Calculated properties

Q: What does r2SCAN, at 300 K with vibrations give for perovskite potassium magnesium fluoride (Pm-3m)?
A: The volume of the conventional unit cell is 64.50 Å³, the number of atoms in the cell is 5 and the volume per atom is 12.90 Å³.